Computed values

Calculations on KLaSn2O6 (P4/mmm) with MACE-MPA-0 (machine-learned potential) yield a volume of the conventional unit cell (10 atoms) of 138.2 Å³. Calculations on SrTeO3·H2O (P21/c) with r²SCAN+rVV10 yield a cell volume V of 431.4 Å³ and a number of formula units Z of 4. With WC, we obtain for In2O (Pn-3m) a volume of the unit cell of 132.3 Å³ and a number of atoms in the cell of 6. With r2SCAN, we obtain for ordered Ge0.9Si0.1 (I-4m2) a volume of the unit cell of 450.1 Å³ and a number of atoms in the cell of 20. With SevenNet-l3i5 (machine-learned potential), we obtain for Ti3GaN2 (P63/mmc) a cell volume of 142.7 Å³ and a number of atoms in the cell of 12. Calculations on Cs2ScBr5 (Cmcm) with r²SCAN+rVV10 yield a unit cell volume (32 atoms) of 1241 Å³. With r²SCAN+rVV10, we obtain for NbCuNi6 (Cmmm) a cell volume V of 180.4 Å³ and a number of atoms in the cell of 16. With WC, we obtain for MgHg2O3 (Immm) (remark: doubtful: it relaxed to a cell whose proportions differ from the given one's by over 8%) a volume of the conventional unit cell (Z = 2) of 152.5 Å³.